Calculated properties

| formula | space group | case | functional | isotropic average of the lattice thermal conductivity tensor at 300 K (Boltzmann transport, r2SCAN meta-GGA) [W m⁻¹ K⁻¹] | lowest principal lattice thermal conductivity at 300 K from the phonon Boltzmann equation with r2SCAN force constants [W m⁻¹ K⁻¹] | κ_L,max/κ_L,min at 300 K (r2SCAN, BTE) | mean relative phonon linewidth at 300 K (BTE, r2SCAN) [%] | fractional contribution of intermode tunnelling to κ_ph at T = 300 K from the phonon Boltzmann equation in r2SCAN [%] |
|---|---|---|---|---|---|---|---|---|
| TlCu2TaTe4 (thallium copper tantalum telluride) | C2 | temperature: 300 | Boltzmann equation in r²SCAN+rVV10 | 0.28 | 0.16 | 2.44 | 4.67 | 29.70 |
| Bi6TeO12 | R-3 | temperature: 300 | Boltzmann equation in r²SCAN+rVV10 | 2.48 | 2.01 | 1.71 | 3.44 | 15.51 |